{"compound": "Rh2Ir2RuCuW2", "space_group": "C222, No. 21", "method": "LDA", "remark": "doubtful: it includes the strain energy of another functional's geometry", "mixing enthalpy with respect to I-4m2 WCuIrRh and I-4m2 WRuIrRh [meV atom⁻¹]": 16.14}